Computed values

Within r2SCAN, Ca5Sr4Ba4 [I4/m, No. 87] is found to have a saturation magnetic polarisation Js of 0.007 T and a spin polarization P at the Fermi energy of 11 %.

Within r2SCAN, InCo2Hf2 [Immm, No. 71] is found to have a saturation magnetic polarisation Js of 0.21 T and a spin polarization P at the Fermi energy of 41 %.

Within r2SCAN, Au3VTi4 [P4/mmm, No. 123] is found to have a saturation magnetic polarisation Js of 0.083 T and a spin polarization P at the Fermi energy of -6 %.

Ba7Sr2 [P-62m] was studied in r2SCAN, where its saturation magnetic polarisation Js equals 0.004 T.